Computed values

We ran r2SCAN on ScPt2Zn in Fmmm and found that its cell volume V (Z = 4) is 250.0 Å³.